Within r²SCAN, La5In3 in I4/mcm is found to have a volume of the unit cell of 1060 Å³ and a number of atoms in the cell of 32.
Pd3PtIn4 in Pm was studied in HSE12s+SOC, where its volume of the unit cell (8 atoms) equals 144.7 Å³.
Within r²SCAN+D4, GeAsTe4I3 in P3m1 is found to have a volume of the unit cell of 308.5 Å³ and a number of atoms in the cell of 9.
Zn2Ge3O8 in C2/m was studied in LDA, where its volume of the unit cell (26 atoms) equals 262.4 Å³.
Within PET-OMat-S+D3(BJ) (machine-learned potential), Cd3HgMgTe5 in R3m is found to have a volume of the unit cell (hexagonal axes) of 1034 Å³ and a number of atoms in the cell of 30.
O6TlU2 in Fm-3m was studied in r²SCAN, where its volume of the unit cell equals 610.9 Å³ and its number of atoms in the cell equals 36.
magnesite (magnesium carbonate) was studied in optB86b-vdW, where its volume of the unit cell (hexagonal axes) equals 282.0 Å³, its number of formula units Z equals 6 and its volume per atom equals 9.400 Å³.
HTi2 in C2/m was studied in N12, where its volume of the unit cell equals 69.00 Å³ and its number of formula units Z equals 2.
KRbCu2F6 in Fm-3m was studied in PBE, where its volume of the unit cell equals 555.1 Å³ and its number of atoms in the cell equals 40.
C10H10AuN2O2S8 in P21/c was studied in r²SCAN+rVV10, where its volume of the unit cell (66 atoms) equals 827.6 Å³.
Ag6NbPS8 in P-4m2 was studied in MACE-MPA-0 (machine-learned potential), where its volume of the unit cell (Z = 1) equals 504.8 Å³.
Within MACE-MPA-0+D3(BJ) (machine-learned potential), palladium dioxide in R-3m is found to have a volume of the unit cell (hexagonal axes, 9 atoms) of 104.9 Å³.